Calculated properties

r2SCAN+rVV10 predicts that monoclinic Zr2Se5 in P21/m, No. 11 has a cell volume per atom of 25 Å³/atom.